First-principles data

antiperovskite CdCNi3 was studied in DFT-PBEsol, where its volume of the conventional unit cell (5 atoms) equals 55.36 Å³.
cubic MoCo2 in Fd-3m was studied in DFT-PBE, where its conventional cell volume (Z = 8) equals 290.8 Å³.
Li5TaO5 in C2/m was studied in DFT-PBEsol, where its unit cell volume (Z = 2) equals 212.3 Å³ and its volume per atom equals 9.649 Å³.
Within HISS, tetragonal HfPtMn in I4mm is found to have a cell volume (6 atoms) of 105.4 Å³.
Within DFT-r2SCAN, orthorhombic FeCoP in Pnma is found to have a unit cell volume (Z = 4) of 129.1 Å³.
IrPb in P63/mmc was studied in DFT-PBEsol, where its volume of the unit cell (Z = 2) equals 82.88 Å³.
Within DFT-r2SCAN, orthorhombic Nb3CrN3 in Immm is found to have a volume of the conventional unit cell (14 atoms) of 158.0 Å³ and a volume per atom of 11.29 Å³.
LaRu3Ge2 in P6/mmm was studied in PET-OMAD-S (machine-learned potential), where its conventional cell volume (6 atoms) equals 102.8 Å³.
monoclinic PtCuAl2 in P2/m was studied in DFT-PBEsol, where its conventional cell volume equals 55.73 Å³ and its number of atoms in the cell equals 4.
rhombohedral CaGeF6 in R-3 was studied in PBEsol+D3, where its volume of the conventional unit cell (hexagonal axes) equals 314.0 Å³ and its number of atoms in the cell equals 24.
Within DFT-HSE06, IrAgCu2 in P4/mmm is found to have a unit cell volume (Z = 1) of 55.53 Å³.
rhombohedral Ca2EuTaO6 in R-3 was studied in DFT-r2SCAN, where its volume of the unit cell (hexagonal axes, Z = 3) equals 413.1 Å³.